| crystal | symmetry | case | theory | conduction band minimum below the vacuum level [eV] |
|---|---|---|---|---|
| (11-20) β-Ba3Y(BO3)3 surface | - | terminated by BaO over Ba, from the bulk band edges | DFT (r2SCAN) | -1.13 |
| (101) orthorhombic NaHF2 surface | Pnnm | terminated by F over NaH, from the bulk band edges | hybrid DFT (HSE06) | 0.48 |